Computed values

tetragonal Ba2AgRhO6 (space group I4/m) by r2SCAN meta-GGA -> magnetization 0.27 T, spin polarisation at the Fermi level 27 %
tetragonal Mn2Pd5Cu (space group I4/mmm) by r2SCAN meta-GGA -> magnetization 0.93 T, spin polarisation at the Fermi level -31 %
Co2Ni5Ir2 (space group P-1) by r2SCAN meta-GGA -> magnetization 0.97 T, spin polarisation at the Fermi level -55 %
trigonal Pa2NpO6 (space group P-3m1) by r2SCAN+U -> magnetization 0.47 T, spin polarisation at the Fermi level 100 %
VNi6Pt2 (space group C2/m) by r2SCAN meta-GGA -> magnetization 0.37 T, spin polarisation at the Fermi level -41 %
rhombohedral SrGa3(BO3)4 (space group R32) by r2SCAN meta-GGA -> magnetization 0.058 T, spin polarisation at the Fermi level -100 %
hexagonal CuNiO2 (space group P63/mmc) by r2SCAN+U -> magnetization 0.28 T, spin polarisation at the Fermi level 100 %
tetragonal Zr4CrBi2 (space group I4/mcm) by r2SCAN meta-GGA -> magnetization 0.001 T, spin polarisation at the Fermi level 50 %
monoclinic Sr13Al14 (space group C2/m) by r2SCAN meta-GGA -> magnetization 0.016 T, spin polarisation at the Fermi level -12 %
monoclinic Mg2FeNb2O8 (space group C2/c) by r2SCAN+U -> magnetization 0.32 T
monoclinic Ti3Fe2Pd2As4 (space group Pm) by r2SCAN meta-GGA -> magnetization 0.27 T, spin polarisation at the Fermi level -48 %
monoclinic PuTa2O7 (space group C2/m) by r2SCAN+U -> magnetization 0.39 T
trigonal TlRhVCl6 (space group P312) by r2SCAN+U+rVV10 -> magnetization 0.15 T
triclinic TlAuVCl6 (space group P1) by r2SCAN+U+rVV10 -> magnetization 0.049 T
hexagonal Co2As (space group P-62m) by r2SCAN meta-GGA -> magnetization 0.36 T, spin polarisation at the Fermi level 13 %
orthorhombic Sc3Zr2Al (space group Cmmm) by r2SCAN meta-GGA -> magnetization 0.060 T, spin polarisation at the Fermi level 31 %
monoclinic Ca15NiIr4O24 (space group C2) by r2SCAN+U -> magnetization 0.042 T, spin polarisation at the Fermi level -100 %
monoclinic Rb2TiOs3O12 (space group C2) by r2SCAN meta-GGA -> magnetization 0.045 T
monoclinic Ca2NiIO6 (space group P21/c) by r2SCAN+U -> magnetization 0.11 T, spin polarisation at the Fermi level -45 %
C18H28MnN6O2S2 (space group P-1) by r2SCAN+rVV10 -> magnetization 0.11 T
rhombohedral RhSn4S8 (space group R-3m) by r2SCAN meta-GGA -> magnetization 0.026 T, spin polarisation at the Fermi level 11 %
Zr2Cr3Fe (space group C2/m) by r2SCAN meta-GGA -> magnetization 0.028 T, spin polarisation at the Fermi level -15 %
RbCoFeCl6 (space group C2) by r2SCAN+U+rVV10 -> magnetization 0.38 T
monoclinic Fe2Co8Ni (space group C2/m) by r2SCAN meta-GGA -> magnetization 2.02 T, spin polarisation at the Fermi level -60 %
monoclinic CrP2O7 (space group P21) by r2SCAN+U -> magnetization 0.19 T
tetragonal ZrWO4 (space group I41/amd) by r2SCAN+U -> magnetization 0.37 T
tetragonal Mg4ZrAg5 (space group P4/mmm) by r2SCAN meta-GGA -> magnetization 0.049 T, spin polarisation at the Fermi level 10 %
orthorhombic Sr2Ca6Mn8O23 (space group Pmm2) by r2SCAN+U -> magnetization 0.55 T, spin polarisation at the Fermi level 100 %
tetragonal InPuOTe2 (space group P4/nmm) by r2SCAN+rVV10 -> magnetization 0.41 T, spin polarisation at the Fermi level 90 %
triclinic C14H28CoN2O16P4 (space group P-1) by r2SCAN+rVV10 -> magnetization 0.059 T
monoclinic K3SrPu2O9 (space group Cm) by r2SCAN meta-GGA -> magnetization 0.048 T
monoclinic Tl3UI2F6 (space group C2/m) by r2SCAN+U -> magnetization 0.031 T